Computed values

Formula  Method  Remark  Bulk-crystal DC dielectric constant of the film material in the thickness direction  Optical permittivity ε_opt of the film material (bulk crystal, along the film normal)
cubic SrF₂(110) grown on hexagonal Ti(10-11)  r2SCAN+rVV10  this method missed its lab check  6.49  2.18
trigonal SiO₂(10-10) grown on tetragonal MoO₂(100)  r2SCAN+rVV10  this method missed its lab check  4.51  2.43